amorphous HfAl2O5, Se on O's site, mean over sites, Fermi level at the valence band's top, against trigonal Se and O2 molecules
functional: DFT (r2SCAN)
remark: the same calculation in HSE06 failed its lab check; a learned potential made the glass
formation energy (charge +2): 2.44 eV
formation energy (charge +1): 3.92 eV
formation energy (charge 0): 5.26 eV
formation energy (charge -1): 9.41 eV